First-principles data

Y3MgAg2 (P4/mmm, tetragonal) by DFT (r2SCAN) => number of 4d electrons per yttrium atom in filled states 2.2, EF-referenced center of mass of the occupied Y 4d partial DOS -1.56 eV, number of 4d electrons per silver atom in filled states 9.7, EF-referenced center of mass of the occupied Ag 4d partial DOS -5.20 eV
PbPaVO5 (C2/c, monoclinic) by DFT (r2SCAN) => V/N 16 Å3/atom
La3YO6 (R-3, rhombohedral) by DFT (r2SCAN) => compression modulus 125 GPa
C11H20N2O (P21, monoclinic) by r2SCAN+rVV10 shifted to the HSE06 gap => refractive index in the long-wavelength limit 1.63, electronic dielectric constant 2.64, refractive index at a wavelength of 589 nm 1.64, birefringence in the long-wavelength limit 0.057, birefringence at a wavelength of 589 nm 0.061, Abbe number Vd 58
BaLaSb2Se6 (P21/c, monoclinic) by r2SCAN+rVV10 => B/G 1.79, longitudinal sound velocity 3.33 km s⁻¹, speed of sound (transverse waves) 1.88 km s⁻¹, average elastic wave velocity vm 2.09 km s⁻¹, θD 204 K, minimum lattice thermal conductivity κ_min 0.42 W/m·K
SrCaMgBi2 (Cmc21, orthorhombic) by r2SCAN and r2SCAN+rVV10 (remark: signs depend on the cell's orientation) => linear electrooptic coefficient r33 (ionic term) 1.26 pm/V, linear electrooptic coefficient r23 (ionic term) -0.83 pm/V, linear electrooptic coefficient r51 (ionic term) 0.18 pm/V, linear electrooptic coefficient r42 (ionic term) -0.05 pm/V, linear electrooptic coefficient r13 (ionic term) -0.77 pm/V
CuScSb2S5 (Cmc21, orthorhombic) by r2SCAN+rVV10 => electron effective mass along the a axis 0.24 m₀, electron effective mass along the b axis 0.41 m₀, c-axis electron effective mass 1.0 m₀
MgAgSn (F-43m, cubic), neutral Mg on the Ag site (MgAg), 24-atom cell, from the pure elements by BEEF-vdW => E_form 0.4 eV
CsBiMoO5 (P2/c, monoclinic) by DFT (r2SCAN) => V/N 21 Å3/atom
Ta3WMo4 (P4/mmm, tetragonal) by DFT (r2SCAN) => closest W–Mo contact distance 2.74 Å, closest Ta–Mo contact distance 2.77 Å
Ca5(PO4)3F (P63/m) by DFT (r2SCAN) => number of 3p electrons per phosphorus atom in filled states 1.0, P 3p-band center vs. VBM (occupied states) -4.64 eV, number of 2p electrons per oxygen atom in filled states 5.2, O 2p-band center vs. VBM (occupied states) -2.32 eV, number of 2p electrons per fluorine atom in filled states 5.8, F 2p-band center vs. VBM (occupied states) -2.69 eV
FeCoPt2 (P4/mmm, tetragonal) by DFT (r2SCAN) => maximum local magnetic moment 3.37 Bohr magnetons, magnetisation μ0M 1.27 T, abs(P(EF)) 34 %, ferromagnetic stabilization energy relative to the lowest competing magnetic order 22 meV per magnetic atom
BaPdSbO6 (P312, trigonal) by DFT (r2SCAN) => elastic constant C11 170 GPa, elastic constant C12 112 GPa, elastic constant C13 56.3 GPa, elastic constant C33 108 GPa, elastic constant C44 29.6 GPa, elastic constant C15 -22.7 GPa
Pt2Sc2O7 (Fd-3m) by DFT (r2SCAN) => number of 5d electrons per platinum atom in filled states 7.6, Pt 5d-band center vs. VBM (occupied states) -3.50 eV, number of 3d electrons per scandium atom in filled states 1.1, Sc 3d-band center vs. VBM (occupied states) -3.40 eV, number of 2p electrons per oxygen atom in filled states 4.9, O 2p-band center vs. VBM (occupied states) -3.57 eV
Rb2PbCoO4 (I-4, tetragonal) by r2SCAN+U => computed VBM–CBM gap 0.5 eV
TiSn9O20 (C2/m, monoclinic), Ti vacancy (VTi), in the growth that favours it most by r2SCAN with HSE06 band edges => defect formation energy with EF halfway between the VBM and CBM 8.71 eV
Cs2CrS3 (Cmce, orthorhombic) by r2SCAN+rVV10 => on-site magnetic moment m_Cr 1.80 Bohr magnetons
Ga4AlNSb4 (R3m, rhombohedral) by DFT-PBEsol => lowest ω_opt(Γ) (< 0 if imaginary) -75.77 1/cm
Au6Sn2Sb (C2/m, monoclinic) by DFT (r2SCAN) => number of 5s electrons per antimony atom in filled states 1.9, EF-referenced center of mass of the occupied Sb 5s partial DOS -9.48 eV, number of 5p electrons per antimony atom in filled states 3.4, EF-referenced center of mass of the occupied Sb 5p partial DOS -4.22 eV
Rb2PdF6 (Fm-3m, cubic) by DFT (r2SCAN) => phonon cutoff frequency 628 1/cm, highest zone-centre LO frequency 628 1/cm, phonon band centre 245 1/cm, Debye characteristic temperature from the first moment of the phonon spectrum 470 K, maximum phonon gap width Δω_max 247 1/cm, energy of zero-point lattice vibrations 45.5 meV per atom
film of TiAl on InAs(100) by r2SCAN with HSE06 band edges (remark: this method failed a lab check: a barrier's change between two contacts on one III–V crystal; this method failed a lab check: a barrier's change between two nitrides or other such compounds on Si or Ge) => n-type Schottky barrier -0.520 eV, p-type Schottky barrier 0.769 eV
InSeBr (C2/m, monoclinic) by r2SCAN+rVV10 => mh* (28° from c*) 0.34 m₀, hole effective mass along [010] 3.3 m₀
Mg8AgSn2 (C2/m, monoclinic) by DFT (r2SCAN) => mean atoms-in-molecules (AIM) charge on Mg 1.32 e, mean atoms-in-molecules (AIM) charge on Ag -4.23 e, mean atoms-in-molecules (AIM) charge on Sn -3.16 e
Ge2MnSe4 (C2/m, monoclinic), spins up-up-down by optB86b-vdW => maximum spin magnetic moment on a single atom 3.140 Bohr magnetons